{"compound": "Be1 Cd1 O2", "space_group": "P-4m2, No. 115", "method": "r2SCAN meta-GGA", "static dielectric constant": 11.6}
{"compound": "In1 Mo1 O4", "space_group": "P-3m1, No. 164", "method": "r²SCAN+U", "static dielectric constant": 19.0}
{"compound": "In2 K1 Se4 Ta1", "space_group": "I-42m, No. 121", "method": "DFT (PBEsol)", "static dielectric constant": 22.3}
{"compound": "In2O3", "space_group": "R-3", "method": "DFT (PBEsol)", "remark": "doubtful", "static dielectric constant": 12.1}
{"compound": "Zn2SnO4", "space_group": "P4122", "method": "r2SCAN meta-GGA", "static dielectric constant": 11.0}
{"compound": "S1 Si1", "space_group": "Cmc21, No. 36", "method": "r²SCAN and r²SCAN+rVV10", "static dielectric constant": 9.5}
{"compound": "Ba1 Mo2 O14 P4", "space_group": "C2/c, No. 15", "method": "r²SCAN+U and HSE06", "static dielectric constant": 9.4}
{"compound": "MgZnS2", "space_group": "R3m", "method": "r2SCAN meta-GGA", "static dielectric constant": 7.5}
{"compound": "BaGeB2Se6", "space_group": "P1", "method": "r2SCAN meta-GGA", "static dielectric constant": 11.7}
{"compound": "Ca2 O1 P2 Sr2", "space_group": "I4/mmm, No. 139", "method": "r2SCAN meta-GGA", "static dielectric constant": 19.5}
{"compound": "Al1 Li1 O4 Ti1", "space_group": "Pnma, No. 62", "method": "r²SCANh", "static dielectric constant": 21.3}
{"compound": "Br1 Cd2 Cl1 F4 K2", "space_group": "I4mm, No. 107", "method": "r2SCAN meta-GGA", "static dielectric constant": 5.3}
{"compound": "perovskite LaZrO2N", "method": "r2SCAN meta-GGA", "static dielectric constant": 68.5}
{"compound": "Cd2GeSe4", "space_group": "I-42m", "method": "DFT (PBEsol)", "remark": "doubtful", "static dielectric constant": 10.6}
{"compound": "NaNd2IrO6", "space_group": "P21/c", "method": "r²SCAN and HSE06", "static dielectric constant": 16.1}
{"compound": "ordered Mg0.2Cd0.8O", "space_group": "I-4, No. 82", "method": "r2SCAN meta-GGA", "static dielectric constant": 9.9}
{"compound": "PdGeSe3", "space_group": "C2/m", "method": "r²SCAN and r²SCAN+rVV10", "static dielectric constant": 10.1}
{"compound": "Li2SeO4·H2O", "space_group": "P21, No. 4", "method": "r2SCAN meta-GGA", "static dielectric constant": 4.8}
{"compound": "Ge2 Lu2 O7", "space_group": "C2/m, No. 12", "method": "r²SCANh", "static dielectric constant": 11.5}
{"compound": "ordered AgAlS0.5Se1.5", "space_group": "C2, No. 5", "method": "r2SCAN meta-GGA", "static dielectric constant": 8.3}
{"compound": "β-VTeO4", "space_group": "P21/c", "method": "r²SCAN, with HSE06's ε∞", "static dielectric constant": 11.0}
{"compound": "Au2 Lu2 Mg1 Se5", "space_group": "P3m1, No. 156", "method": "HSEsol", "static dielectric constant": 9.1}
{"compound": "BaCaTe2", "space_group": "R-3m", "method": "r²SCAN and r²SCAN+rVV10", "static dielectric constant": 11.3}
{"compound": "H6 K1 Li1 Rb1 Rh1", "space_group": "P3m1, No. 156", "method": "DFT (PBEsol)", "static dielectric constant": 7.5}